Computed values

Calculations on HfTi2Au in P4/mmm with MS-B86bl yield a unit cell volume of 72.73 Å³ and a number of atoms in the cell of 4. Calculations on Ti3O4 in Fmmm with DFT-PBEsol yield a volume of the unit cell (Z = 4) of 273.0 Å³. With RPBE, we obtain for indium gallium zinc oxide in R3m a unit cell volume (hexagonal axes) of 264.8 Å³ and a number of atoms in the cell of 21. With DFT-PBEsol, we obtain for WMoN2 in P63/mmc a cell volume of 79.27 Å³ and a number of formula units Z of 2. Calculations on YScN2 in P4/nmm with DFT-PBE yield a conventional cell volume of 106.0 Å³, a number of formula units Z of 2 and a volume per atom of 13.25 Å³. Calculations on La2OsCo3 in P63/mmc with DFT-PBE yield a cell volume V (12 atoms) of 206.6 Å³. Calculations on SnSi2 in P-3m1 with LAK yield a unit cell volume (6 atoms) of 150.5 Å³. Calculations on ZnIn2S4 in P3m1 with r2SCAN+rVV10 yield a unit cell volume (7 atoms) of 157.4 Å³ and a volume per atom of 22.49 Å³. With SevenNet-l3i5 (machine-learned potential), we obtain for Ti2AlC MAX phase in P63/mmc a volume of the unit cell (Z = 2) of 111.9 Å³ and a volume per atom of 13.99 Å³. With DFT-PBE, we obtain for rock-salt HfN in Fm-3m a cell volume V of 93.23 Å³ and a number of formula units Z of 4. With DFT-PBEsol, we obtain for BeZn6S7 in R3m a unit cell volume (hexagonal axes, Z = 3) of 778.2 Å³. Calculations on HfTiNi2Ge4 in P4mm with PET-OMat-S (machine-learned potential) yield a volume of the unit cell (8 atoms) of 122.9 Å³ and a volume per atom of 15.37 Å³.